Computed values

trigonal P2Sb2TaTi3 in P3m1, on the lattice of ZrTi3Sb2P2 | MS-B86bl | density of states within about 0.2 eV of the Fermi level: 0.429 states/eV per atom
rhombohedral CuMg4Pd3 in R-3m | HSE06 hybrid DFT | density of states within about 0.2 eV of the Fermi level: 0.306 states/eV per atom | shear modulus (Hill average): 29.63 GPa | Young's modulus (Hill average): 79.95 GPa | elastic constant C11: 145.1 GPa | elastic constant C12: 65.90 GPa | elastic constant C13: 54.09 GPa
orthorhombic AuIn4Sb5 in Imm2 | r2SCAN meta-GGA | density of states within about 0.2 eV of the Fermi level: 0.459 states/eV per atom
tetragonal Au3GaSb2 in I4/mmm | DFT (PBEsol) | density of states within about 0.2 eV of the Fermi level: 0.403 states/eV per atom
hexagonal UV2 in P6/mmm | HSE06 hybrid DFT | density of states within about 0.2 eV of the Fermi level: 1.034 states/eV per atom | mean Fermi velocity: 3.684 10⁵ m/s
MgSnP, (100) film, about 9 Å thick (on the ordered crystal's own axes) | DFT (PBEsol) (remark: doubtful) | density of states within about 0.2 eV of the Fermi level: 0.299 states/eV per atom
cubic Au3Co in Pm-3m, on the lattice of CoPt3 | HSE06 hybrid DFT (remark: doubtful: the run may have ended in a false, metastable or unconverged electronic or spin state) | density of states within about 0.2 eV of the Fermi level: 0.508 states/eV per atom | spin polarisation near the Fermi level: -53.36 % | shear modulus (Hill average): 1.14 GPa | Young's modulus (Hill average): 3.43 GPa | elastic constant C11: 272.5 GPa | elastic constant C12: 269.9 GPa
Ba2N in P4/nmm | DFT (PBEsol) (remark: doubtful) | density of states within about 0.2 eV of the Fermi level: 0.572 states/eV per atom